We ran r²SCAN on HfZrO (No. 14) and found that its states at the Fermi level is 0.30 per eV per atom.
When the AlP/In$_x$Al$_{1-x}$P (x = 0.3125) heterojunction on AlP(110) is calculated with HSE06 + spin-orbit coupling, the electron barrier from the first layer into the second is -0.007 eV, the hole barrier from the first layer into the second is -0.405 eV, the calculated first layer's gap is 2.250 eV and the calculated second layer's gap is 1.838 eV.
When Y4NCl6 (Pbam) is calculated with r²SCAN+rVV10, the mean Bader charge (Y) is 1.76 e, the mean Bader charge (N) is -2.21 e and the mean Bader charge (Cl) is -0.80 e.
We ran r²SCAN+U on CuCoAs2O7 (P1) (remark: Some of its fitted couplings may be false, so none of these values can be relied on) and found that its Neel temperature is 46 K, its mean field temperature is 74 K, its Curie Weiss temperature is -54 K, its magnon bandwidth is 46 meV, its fastest magnon speed is 6.0 km/s and its slowest magnon speed is 2.8 km/s.
When 43.9Al$_2$O$_3$·34.5TiO$_2$·21.6HfO$_2$ glass is calculated with r²SCAN with HSE06's shift (remark: a learned potential made the glass), the calculated Tauc gap is 4.418 eV and the refractive index at 633 nm is 1.968.
We ran r²SCAN on antimony substituting for vanadium (Sb$_{\mathrm{V}}$) in Cs$_2$VF$_6$ (No. 225) (on 1 of 4 sublattice sites) (remark: doubtful: the run may have ended in a false, metastable or unconverged electronic or spin state) and found that its largest spin moment on one atom is 1.118 μB.
When Y2MnSbO7 (Imma) is calculated with r²SCAN+U (remark: elastically unstable), the elastic constant (C11) is 344 GPa, the elastic constant (C12) is 116 GPa, the elastic constant (C13) is 108 GPa, the elastic constant (C22) is 319 GPa, the elastic constant (C23) is 113 GPa and the elastic constant (C33) is 317 GPa.
When Zn$_2$InNS$_2$ (No. 36) (temperature: 300) is calculated with r²SCAN+rVV10, the lattice thermal conductivity along c at 300 K by the Boltzmann equation in r2SCAN is 15.77 W/(m K).
We ran r²SCAN on CaZr2Zn6 (P6/mmm) and found that its field gradient Vzz (Zr) is -9.05 ×10²¹ V/m², its field gradient's asymmetry (Zr) is 0.00, its quadrupole coupling size (Zr) is 38.5 MHz, its highest NQR line (Zr) is 11.6 MHz, its field gradient Vzz (Zn) is 6.17 ×10²¹ V/m² and its field gradient's asymmetry (Zn) is 0.52.
We ran r²SCAN+U on Pb$_3$Mn$_2$PaO$_9$ (No. 164) and found that its nearest neighbours (Mn–O) is 1.92 Å, its nearest neighbours (Pa–O) is 2.16 Å and its nearest neighbours (Pb–O) is 2.52 Å.
We ran r²SCAN on Al2SnO4 (Ama2) and found that its rms displacement at 298 K (O, a) is 0.103 Å, its rms displacement at 298 K (O, b) is 0.102 Å and its rms displacement at 298 K (O, c) is 0.090 Å.
We ran r²SCAN on Hf$_2$MnRu (No. 123) and found that its width of hyperbolic range is 0.00 eV and its mean interband ε2 from 800 to 2500 nm is 45.
We ran r²SCAN+rVV10 with HSE06 band edges on the YCuS$_2$ (100) [Pnma]/BaHCl (001) [P4/nmm] interface and found that its valence offset (film less substrate) is 0.776 eV and its conduction offset (film less substrate) is -1.01 eV.
We ran HSEsol on the (010) surface plane of BeHg$_5$Te$_6$ (No. 8) (6.7 Å thick film) and found that its calculated smallest direct gap is 1.669 eV.
When Ag3ZnIn2 (C2/c) is calculated with r²SCAN, the elastic constant (C11) is 111 GPa, the elastic constant (C12) is 55.7 GPa, the elastic constant (C13) is 59.5 GPa, the elastic constant (C22) is 106 GPa, the elastic constant (C23) is 56.9 GPa and the elastic constant (C33) is 128 GPa.
We ran r²SCAN+rVV10 on HfCuBi (No. 139) and found that its formation energy is -0.11 eV per atom.
We ran r²SCAN+rVV10 on the (100) surface plane of C$_7$H$_5$LaO$_7$S (No. 2) (H (out of 4 H) termination above H, O, O, O, C, 3 H (out of 4 H) and LaO) and found that its surface energy is 0.46 J/m².
We ran r²SCAN+rVV10 on C$_{11}$H$_{14}$BrNO$_3$S (No. 2) and found that its electron density of states mass is 4.7 m_e, its effective density of conduction states at 300 K is 2.6e+20 per cm³, its distance to the next conduction band is 0.17 eV, its hole mass is 6.0 m_e, its hole density of states mass is 6.1 m_e and its effective density of valence states at 300 K is 3.8e+20 per cm³.
We ran r²SCAN on NiIrSi$_2$ (No. 25) and found that its calculated band gap with spin-orbit coupling is 0.00 eV.
We ran r²SCAN on Sc2TiCo3 (Cmmm) and found that its field gradient Vzz (Sc) is 0.55 ×10²¹ V/m², its field gradient's asymmetry (Sc) is 0.79, its quadrupole coupling size (Sc) is 2.91 MHz, its highest NQR line (Sc) is 0.581 MHz, its field gradient Vzz (Ti) is 0.99 ×10²¹ V/m² and its field gradient's asymmetry (Ti) is 0.43.
When Hf3Zr5C2N2 (C2) is calculated with PBEsol, the density of states within about 0.4 eV of the Fermi level is 0.549 states/eV per atom and the energy of mixing from Zr4CN and Hf4CN in the I-4m2 structure is -2.113 meV/atom.
We ran HSE06 + spin-orbit coupling on hole-type charge carriers in Bi$_2$Ge$_3$Te$_6$ (No. 160) and found that its Seebeck coefficient at 900 K (doping 1e+21 per cm³) is 39 μV/K.
We ran r²SCAN+D3(BJ) on WNbS4 (P-6m2) and found that its density of states within about 0.2 eV of the Fermi level is 0.444 states/eV per atom.
We ran HSE06 on Hf on Si's site next to a vacancy of Si in beta-Si3N4 (P63/m) (remark: Hf_Si–v_Si(-4) may not be converged; Hf_Si–v_Si can rearrange into a lower defect) and found that its net spin moment (charge -4) is 0 μB.